First-principles data

Formula; Symmetry; Case; Theory; Remark; Defect formation energy E^f for a mid-gap Fermi level [eV]
La₂Pd₂O₅; P4₂/m, No. 84; substitutional N impurity at the O site, 8k site at (0.2, 0.59, 0.24), growth conditions most favorable to the defect; r2SCAN with HSE06 band edges; -; 3.02
BaSiN2; Cmce; La on Ba's site, in the growth that favours it most; r2SCAN with HSE06 band edges; further charges may be stable; 0.29
trirutile Bi₂MgO₆; -; substitutional Tm impurity at the Bi site, atomic chemical potentials pinned by the products of host decomposition; r2SCAN with HSE06 band edges; further charges may be stable; 3.43
Zr₃GeO₈; I4̄2m, No. 121; O vacancy, 8i, frac. coords. 0.21 0.21 0.41, growth conditions minimizing the defect's E_form; r2SCAN with HSE06 band edges; further charges may be stable; 1.41
Sr₅Mo₂N₇; P1̄, No. 2; substitutional P impurity at the N site, 2i, frac. coords. 0.03 0.55 0.82, growth conditions minimizing the defect's E_form; r2SCAN with HSE06 band edges; -; 0.64
Cu₂MgSiSeS₃; Cm, No. 8; substitutional F impurity at the S site, Wyck. 2a, frac. coords. 0.89 0 0.73, most defect-favoring growth limit; r2SCAN with HSE06 band edges; -; 2.23
Au₂(Se₂O₅)(SeO₃)₂; C2/c, No. 15; substitutional F impurity at the O site, 8f site at (0.13, 0.05, 0.75), in equilibrium with the host's decomposition products; r2SCAN with HSE06 band edges; further charges may be stable; 0.19
Sr2RhSbO6; P21/c; Si on Sb's site, in the growth that favours it most; r2SCAN with HSE06 band edges; -; 2.92
Sr₂YAlTe₅; Cmc2₁, No. 36; substitutional Li impurity at the Sr site, Wyck. 4a, frac. coords. 0 0.12 0.36, most defect-favoring growth limit; r2SCAN+rVV10 with HSE06 band edges; -; 0.55
spinel ZnSc₂S₄; -; S-on-Zn antisite defect, at the defect's most favorable μ limit; r2SCAN with HSE06 band edges; further charges may be stable; 1.85
zinc-blende InP; F-43m; Al on In's site, in the growth that favours it most; r2SCAN+rVV10 with HSE06 band edges; -; 0.10
Sr₂NdTaO₆; P2₁/c, No. 14; substitutional F impurity at the O site, at (0.18, 0.04, 0.27), Wyckoff 4e, for the growth condition that minimizes the defect's E_f; r2SCAN with HSE06 band edges; further charges may be stable; -0.76
Ca₂ZnO₃; Cmc2₁, No. 36; interstitial H, at the defect's most favorable μ limit; r2SCAN with HSE06 band edges; -; 0.38
CaB₅O₈(OH)·H₂O; P2₁/c, No. 14; substitutional Li impurity at the Ca site, at the defect's most favorable μ limit; r2SCAN+rVV10 with HSE06 band edges; further charges may be stable; -0.03
BiInSe₃; R3m, No. 160; Se-on-In antisite defect, at the defect's most favorable μ limit; r2SCAN+rVV10 with HSE06 band edges; -; 0.94
BiCuO₂; P2₁/m, No. 11; Cu vacancy, at the defect's most favorable μ limit; r2SCAN+rVV10 with HSE06 band edges; -; 0.95
SrGa2Si2O8; P21/c; Si vacancy, site 4e at 0.45 0.7 0.06, in the growth that favours it most; r2SCAN with HSE06 band edges; -; 6.08
Al₂Si₂O₇; C2/c, No. 15; Al vacancy, at the defect's most favorable μ limit; r2SCAN with HSE06 band edges; -; 3.58
In₆Se₇; P2₁/m, No. 11; substitutional O impurity at the Se site, at (0.16, 0.25, 0.49), Wyckoff 2e, for the growth condition that minimizes the defect's E_f; r2SCAN+rVV10 with HSE06 band edges; -; 0.96
LuTaO4; I41/a; Mg on Lu's site, in the growth that favours it most; r2SCAN with HSE06 band edges; -; 0.37
SrCa5O6; C2/m; interstitial Ca, in the growth that favours it most; r2SCAN with HSE06 band edges; further charges may be stable; 3.51
KCu₄AsS₄; P2₁, No. 4; S vacancy, Wyck. 2a, frac. coords. 0.34 0.44 0.95, most defect-favoring growth limit; r2SCAN with HSE06 band edges; further charges may be stable; 1.30
InAlTe3; Cc; Mg on In's site, in the growth that favours it most; r2SCAN+rVV10 with HSE06 band edges; -; 0.24
arsenopyrite FeAsS; -; substitutional N impurity at the S site, at the defect's most favorable μ limit; r2SCAN with HSE06 band edges; further charges may be stable; 2.90
CuGa₃As₂Se₂; P4̄m2, No. 115; interstitial H, at the defect's most favorable μ limit; r2SCAN with HSE06 band edges; -; 1.73
PtP₂S₆; C2, No. 5; substitutional Se impurity at the S site, 4c site (0.24, 0.16, 0.24), most favorable growth conditions for this defect; r2SCAN+rVV10 with HSE06 band edges; further charges may be stable; 0.18
chalcopyrite Ga₂AsP; -; P-on-Ga antisite defect, at the defect's most favorable μ limit; r2SCAN with HSE06 band edges; -; 2.14
AgMoO₂(PO₄); P2₁/c, No. 14; substitutional Cl impurity at the O site, at (0.04, 0.16, 0.76), Wyckoff 4e, for the growth condition that minimizes the defect's E_f; r2SCAN with HSE06 band edges; -; 0.56
MoSeS; P3̄m1, No. 164; substitutional F impurity at the S site, at the defect's most favorable μ limit; r2SCAN+rVV10 with HSE06 band edges; -; 1.43
MgSnN₂; I4̄2d, No. 122; substitutional Li impurity at the Mg site, atomic chemical potentials pinned by the products of host decomposition; r2SCAN with HSE06 band edges; -; 2.13
SrCuSeF; P4/nmm; Mg on Cu's site, in the growth that favours it most; r2SCAN with HSE06 band edges; -; 1.96
GaAlO₃; Pna2₁, No. 33; substitutional N impurity at the O site, Wyck. 4a, frac. coords. 0.02 0.68 0.06, most defect-favoring growth limit; r2SCAN with HSE06 band edges; -; 2.42